Calculated properties

Formula	Space group	Method	Result
Cs2AgBiCl6	P4/mmm	HSEsol	ΔHf -1.43 eV atom⁻¹
AsMgNa	P4/nmm, tetragonal	DFT (PBEsol)	modulus of rigidity (Hill average) 21.19 GPa; Hill Young's modulus EH 52.98 GPa; second-order elastic constant C11 78.84 GPa; second-order elastic constant C12 6.73 GPa; second-order elastic constant C13 20.12 GPa; second-order elastic constant C33 66.49 GPa
L12 TaCo3	Pm-3m	DFT (PBEsol)	incompressibility 274 GPa
S3SiSn	P21/c, monoclinic	r²SCAN+rVV10	D_calc 3.13 g/cc; energy of cohesion 4.13 eV atom⁻¹